[r2SCANh] rock-salt MnO (remark: in its own antiferromagnetic order): magnetic moment = 0.00 μB per formula unit
[DFT-r2SCAN] Ni7Mn (Im-3m) (remark: another spin order may be lower): magnetic moment per formula unit = 8.04 μB
[r2SCAN+rVV10] P4S3I2 (Pnma): total magnetic moment = 0.00 μB per formula unit
[DFT-PBE] Rh2BaSi2 (I4/mmm): total magnetic moment = 0.00 μB per formula unit
[PW91] FeCo (R-3m): total spin moment = 3.67 μB per formula unit
[rVV10+SOC] Eu4PdCuZn2 (P-6m2) (remark: another spin order may be lower): magnetic moment per formula unit = 29.07 μB
[DFT-HSE06] Be2Zn3Se5 (C2): total spin moment = 0.00 μB per formula unit
[r2SCANh] AgCu5O3 (P-3m1): magnetic moment per formula unit = 0.00 μB